DFT results

Compound	Space group	Theory	Result
La2Zn2CdGa2	C2/m	HSE06	cell volume V (Z = 2) 320.0 Å³; volume per atom 22.85 Å³
AlGa₂As₂Sb	P3m1, no. 156	WC	unit cell volume 149.0 Å³; number of formula units Z 1
Ga2Al10AsP7Sb4	Cm	optPBE-vdW	cell volume (Z = 2) 1161 Å³; volume per atom 24.20 Å³
Li₂ThPt₂	R3̄m, no. 166	r2SCAN	conventional cell volume (hexagonal axes, 15 atoms) 276.3 Å³
MnNi7	Fm-3m	MACE-MPA-0 (machine-learned potential)	volume of the conventional unit cell (32 atoms) 357.2 Å³
Ag₃SnSb	P2₁/m, no. 11	r2SCAN	conventional cell volume 215.4 Å³; number of atoms in the cell 10; volume per atom 21.54 Å³
BaCu₂SiTe₃Se	Cm, no. 8	rev-vdW-DF2	unit cell volume 455.8 Å³; number of atoms in the cell 16
Al3N2As	P63mc	PBEsol	unit cell volume 165.4 Å³; number of atoms in the cell 12
BaSrFe₄O₈	P3̄1m, no. 162	r2SCAN+U	conventional cell volume 208.5 Å³; number of atoms in the cell 14
ZrMoSi₄C₆	Pmm2, no. 25	r2SCAN	unit cell volume 140.2 Å³; number of atoms in the cell 12
Ba₂ErV₃O₁₁	P2₁/c, no. 14	r2SCAN+U	volume of the conventional unit cell (68 atoms) 1017 Å³
orthorhombic Bi₂SiO₅	Cmc2₁, no. 36	PBEsol	unit cell volume 443.0 Å³; number of atoms in the cell 32